{"formula": "Au2NiSi", "sg": "I4/mmm, tetragonal", "xc": "PBEsol", "remark": "doubtful: the cell is unstable against strain in DFT", "elastic constant C11 [GPa]": 59.66, "elastic constant C12 [GPa]": 302.5, "elastic constant C13 [GPa]": 155.4, "elastic constant C33 [GPa]": 174.9, "elastic constant C44 [GPa]": 25.06}